First-principles data

PdNi$_{2}$Co$_{15}$ (P$\bar{6}$2m), (0001) surface plane by r2SCAN → surface energy 1.9 J/m²
TaMnAgS$_{4}$ (Imma) by r2SCAN → states at the Fermi level 0.23 per eV per atom
A15 AuTi$_{3}$ by r2SCAN → root-mean-square Fermi velocity 2.19 10⁵ m/s, plasma frequency along a 2.56 eV, plasma frequency along b 2.56 eV, plasma frequency along c 2.56 eV
BaLa2SnO6 (R-3) by MACE-MPA-0 (machine-learned potential) → lowest optical phonon at the zone centre (negative if imaginary) 78.86 cm⁻¹
GaTa$_{4}$C$_{2}$P (P$\bar{6}$m2) by r2SCAN → mean Bader charge (Ta) 1.53 e, mean Bader charge (Ga) -0.74 e, mean Bader charge (C) -2.01 e, mean Bader charge (P) -1.36 e
MnRh5Zn4 (P4/mmm) by r2SCAN (remark: metallic, and in good metals electrons carry most of the heat) → bulk over shear modulus 2.34, longitudinal sound speed 5.40 km/s, transverse sound speed 2.82 km/s, mean sound speed 3.15 km/s, Debye temperature 395 K, minimum lattice thermal conductivity 1.1 W/(m K)
IrCdRbH$_{6}$ (F$\bar{4}$3m) by HSE06 → formation energy -0.1 eV per atom
ordered AgAlTe$_{1.5}$Se$_{0.5}$ (C2) by r²SCAN+rVV10 → hole mass (at 28° from the normal to the ab plane) 0.29 m_e, hole mass (along b) 0.73 m_e, hole mass (at 28° from a) 1.5 m_e
α-V$_{2}$O$_{5}$, $\mathrm{Nb_{V}}$ defect by HSE06 → transition level above valence band (+3/+2) 0.95 eV, transition level below conduction band (+3/+2) 2.43 eV, transition level above valence band (+2/0) 1.01 eV, transition level below conduction band (+2/0) 2.36 eV
LiSn4Se5 (I4/m), (110) surface by r²SCAN+rVV10 → work function 4.6 eV
HfMnF$_{6}$ (P$\bar{1}$) by HSE06 (remark: doubtful) → volume 18 Å³ per atom
BeS (P6$_{3}$mc), (11$\bar{2}$0) surface plane, top layer BeS, then BeS by r2SCAN → surface energy 0.7 J/m²
BiB$_{2}$O$_{4}$F (P3$_{2}$), $\mathrm{Be_{B}}$ defect, Wyck. 3a, frac. coords. 0.02 0.4 0.45, most defect-favoring growth limit by r²SCAN with HSE06 band edges (remark: further charges may be stable) → formation energy with Fermi level at valence band top (charge 0) 1.52 eV, formation energy with Fermi level at valence band top (charge -1) 2.77 eV
monoclinic ZrO$_{2}$, $\mathrm{Ti_{Zr}}$-$\mathrm{V_{O}}$ by HSE06 → binding energy (positive if they attract) (Fermi level at mid-gap) 0.51 eV, binding energy (positive if they attract) (between neutral defects) 0.85 eV
CrMnF$_{5}$ (C2/c) by HSE06 → calculated band gap 3.7 eV
Ga$_{2}$InMg$_{3}$ (P4/mmm) by r2SCAN → plasma frequency 9.33 eV, rms Fermi velocity 13.8 ×10⁵ m/s, resistivity times mean free path 8.16 ×10⁻¹⁶ Ω m², lowest plasma frequency 8.78 eV, highest plasma frequency 9.59 eV, resistivity times mean free path along best axis 7.87 ×10⁻¹⁶ Ω m²